Computed values

We ran r²SCAN on Mn2FeRh2CoAl2 (P-4m2, No. 115) (remark: doubtful) and found that its volume of the unit cell is 104.7 Å³ and its number of atoms in the cell is 8.
We ran PBEsol on ZrTiGe2O8 (Cmm2, No. 35) and found that its unit cell volume is 251.4 Å³ and its number of formula units Z is 2.
We ran r²SCAN on Yb2AmNbO6 (Pc) and found that its unit cell volume (20 atoms) is 266.8 Å³ and its volume per atom is 13.34 Å³.
When PdAu5 (Cmmm, No. 65) is calculated with r²SCAN, the cell volume V (12 atoms) is 204.7 Å³.
We ran PBEsol+D3 on Mg2HgS3 (Cc) and found that its unit-cell volume is 549.1 Å³ and its number of atoms in the cell is 24.
When Li2TaNbO6 (Pmm2, No. 25) is calculated with CHGNet 0.3.0 (machine-learned potential), the unit cell volume (10 atoms) is 129.0 Å³ and the volume per atom is 12.90 Å³.
When 3R-WS2 (R3m) is calculated with GFN1-xTB (tight binding), the cell volume (hexagonal axes) is 152.5 Å³ and the number of formula units Z is 3.
We ran PBEsol on Ge2ZrTiO6 (P4/mmm, No. 123) and found that its volume of the conventional unit cell is 125.8 Å³ and its number of formula units Z is 1.